Simulation summary

Within r²SCAN+rVV10, the hexagonal CuAlO$_{2}$(10$\bar{1}$0)/Ag$_{2}$ZnSnS$_{4}$(001) interface is found to have a work of separation of 0.424 J/m², a shortest distance across of 2.50 Å and an interface dipole of -0.454 eV. Within r²SCAN+rVV10, the BeTe(100)/Sr$_{2}$TiO$_{4}$(001) interface, fit 2 is found to have a work of separation of 1.74 J/m², a shortest distance across of 1.50 Å and an interface dipole of 4.08 eV. Within r²SCAN+rVV10, I4/mmm NbGa3(001) on Cmc21 Ca3Ti2O7(100) (remark: this method failed a lab check: work of separation) is found to have a work of separation of 1.46 J/m². the Nb$_{2}$C(100)/Cu(100) interface was studied in r²SCAN+rVV10, where its work of separation equals 2.98 J/m², its shortest distance across equals 2.57 Å and its contact potential equals -1.03 eV. the AgAlS$_{2}$(103)/CuAlSe$_{2}$(103) interface, fit 2 was studied in r²SCAN+rVV10, where its work of separation equals 1.76 J/m², its shortest distance across equals 2.27 Å and its interface dipole equals 0.43 eV. Pm-3m SrTiO3(110) on Fm-3m Mg2Si(111) was studied in r²SCAN+rVV10, where its work of separation equals 0.941 J/m², its shortest distance across equals 1.95 Å and its interface dipole equals 0.550 eV. the Ca$_{3}$PN(110)/TbNiSb(110) interface was studied in r²SCAN+rVV10, where its work of separation equals 1.37 J/m², its shortest distance across equals 2.87 Å and its interface dipole equals -1.41 eV. Im-3m Na(111) on Pnma Ru2Si(010), fit 3 was studied in r²SCAN+rVV10, where its work of separation equals 1.36 J/m², its shortest distance across equals 2.79 Å and its contact potential equals -2.19 eV.